Calculated properties

| Crystal | Symmetry | System | Theory | Result |
|---|---|---|---|---|
| RuNb2 | I4/mmm | - | PET-MAD-S 1.6 (machine-learned potential) | lowest zone-center optical phonon frequency (negative if imaginary) 152.0 cm⁻¹ |
| InPdNiSc | F-43m | - | PBEsol | lowest zone-center optical phonon frequency (negative if imaginary) 106.3 cm⁻¹ |
| Ti2GeO6 | P-31m | - | rigid-ion Morse (force field) | lowest zone-center optical phonon frequency (negative if imaginary) 172.1 cm⁻¹ |
| Ni3Sn | P63/mmc | -0.8% biaxial strain in the (10-10) plane | PBEsol | lowest zone-center optical phonon frequency (negative if imaginary) 102.5 cm⁻¹ |
| Ni4N | Pm-3m | - | SevenNet-l3i5 (machine-learned potential) | lowest zone-center optical phonon frequency (negative if imaginary) -82.53 cm⁻¹ |
| Mo2Ru2CoIrSi6 | Fmm2 | +2.4% shear strain between [010] and [001] | PET-OMAD-S (machine-learned potential) | lowest zone-center optical phonon frequency (negative if imaginary) 122.5 cm⁻¹ |
| Pt2LaCaAs2 | P-3m1 | - | SevenNet-0 (machine-learned potential) | lowest zone-center optical phonon frequency (negative if imaginary) 45.55 cm⁻¹ |
| AlScN2 | I41/amd | - | PBEsol | lowest zone-center optical phonon frequency (negative if imaginary) 154.3 cm⁻¹ |
| SnGa2Ni2 | P-3m1 | -4.5% biaxial strain in the (0001) plane, other dimensions held | HSE06 | lowest zone-center optical phonon frequency (negative if imaginary) 135.1 cm⁻¹ |
| Bi2ScSbS6 | P1 | -1.2% uniaxial strain along [001] | PBEsol | lowest zone-center optical phonon frequency (negative if imaginary) 35.69 cm⁻¹; average ε_∞ 11.37; direction-averaged n(0) 3.372 |
| GaPdRhCa2 | Imm2 | - | HISS | lowest zone-center optical phonon frequency (negative if imaginary) 104.0 cm⁻¹ |
| SnAlRe | P4/nmm | - | r2SCAN | lowest zone-center optical phonon frequency (negative if imaginary) 104.7 cm⁻¹ |